Simulation summary

Crystal	Space group	Method	Result
orthorhombic Bi2O2S(021)/InSe(0001) (P-6m2)	-	r2SCAN+rVV10 with HSE06 band edges	valence band discontinuity ΔEv (positive if higher in Bi2O2S) 0.445 eV; conduction band discontinuity ΔEc (positive if higher in Bi2O2S) 0.680 eV
Hf2Zr2CN	Cmmm	PBEsol	theoretical bandgap 0.00 eV